## Y₅Pt₂Au [I4/mcm]
DFT (r2SCAN) results
formation enthalpy: -0.96 eV per atom

## NaCa₂PO [P4/mmm]
WC results
formation enthalpy: -1.75 eV per atom